Computed values

formula, symmetry, theory, atomic volume [Å³/atom]
FeRuSrB2, I-4m2, HSE06, 16